Simulation summary

compound, space group, theory, remark, total magnetic moment [μB per formula unit]
cubic intermetallic TiTaMnIr, F-43m, DFT-r2SCAN, another spin order may be lower, 0.73
monoclinic lithium lead titanium fluoride LiPbTiF6, Cc, r²SCAN+U, -, 1.00
monoclinic cobalt palladium chloride CoPdCl4, P2/m, r²SCAN+rVV10, -, 0.00
tetragonal rhenium gallium silicide ReGaSi, P4/nmm, r²SCAN+rVV10, -, 0.00
tetragonal samarium nickel silicide SmNi2Si2, I4/mmm, DFT-PBEsol, 4f moments left out, 0.00
tetragonal intermetallic Na4Pt3, P4/mmm, DFT-r2SCAN, -, 0.00
tetragonal lanthanum manganese iron silicide LaMnFeSi2, I-4m2, LAK, other calculations of this phase find no net moment, 6.39
beta-NiB4O7, -, r²SCAN+U, -, 0.00
rock-salt cobaltous oxide, -, DFT-r2SCAN, -, 0.00
tetragonal copper indium sulfide CuIn2S4, I-4, DFT-r2SCAN, -, 0.81
trigonal VHf4SSe9, P3m1, rev-vdW-DF2, another spin order may be lower, 1.08
monoclinic hafnium niobium carbide Hf2NbC2, C2/c, DFT-r2SCAN, -, 0.00
Y5Mg24, I-43m, DFT-PBEsol, -, 0.00
trigonal cobalt platinum oxide Co2PtO6, P-31m, DFT-r2SCAN, -, 0.00
orthorhombic cesium silver copper chloride CsAgCu2Cl4, I222, r²SCAN+rVV10, -, 0.00
monoclinic Zn2GeN2, Pc, DFT-r2SCAN, -, 0.00
rhombohedral sodium uranium neptunium nitride Na3U3NpN8, R-3m, DFT-r2SCAN, -, 0.00
rhombohedral lutetium cobalt iron oxide LuCoFeO4, R3m, DFT-r2SCAN, another spin order may be lower, 8.00
CoFe3, C2/m, DFT-PBE, -, 0.00
rhombohedral intermetallic EuCu2Al, R-3m, HSE12s, another spin order may be lower, 7.40
orthorhombic sodium scandium iron fluoride Na2ScFeF7, Imma, PBE+U, -, 0.00
hexagonal calcium gallium nitride Ca3GaN3, P63/m, DFT-r2SCAN, -, 0.00
tetragonal lanthanum monofluoride (LaF), P4/nmm, DFT-r2SCAN, -, 0.00
rhombohedral chromium gallium nitride Cr2GaN, R3m, DFT-HSE06, another spin order may be lower, 5.24